Simulation summary

Ge6Se5Te (space group C2/m), +1% uniaxial strain along [010] by r2SCAN meta-GGA => maximum distance from Ge to its first-shell neighbors 3.167 angstrom, average lateral strain -0.338 %